DFT results

We ran r2SCAN meta-GGA on Cr5MoW4 (space group No. 123) and found that its principal EFG component V_zz at the Mo site is -0.18 ×10²¹ V/m², its molybdenum electric field gradient (EFG) asymmetry parameter is 0.00, its size of the Mo NMR quadrupolar coupling C_Q is 0.096 MHz and its highest NQR transition frequency for Mo is 0.029 MHz.